Computed values

r2SCAN meta-GGA gives gold chromium tin selenide (AuCrSnSe₃) (space group Cmcm, orthorhombic) a minimum gold–selenium bond distance d_min of 2.46 Å, a minimum chromium–selenium bond distance d_min of 2.57 Å and a minimum tin–selenium bond distance d_min of 2.77 Å.

r2SCAN meta-GGA predicts that ordered Rb₀.₈K₀.₂F (space group I4/m, tetragonal) has a minimum potassium–fluorine bond distance d_min of 2.69 Å and a minimum rubidium–fluorine bond distance d_min of 2.77 Å.

r2SCAN+rVV10 predicts that francium palladium sulfide (Fr₂PdS₂) (space group Immm, orthorhombic) has a minimum palladium–sulfur bond distance d_min of 2.40 Å and a minimum francium–sulfur bond distance d_min of 3.56 Å.

r2SCAN meta-GGA predicts that La₂N₂Te (space group C2/c, monoclinic) has a shortest N–N bond length of 1.38 Å, a minimum lanthanum–nitrogen bond distance d_min of 2.30 Å and a minimum lanthanum–tellurium bond distance d_min of 3.28 Å.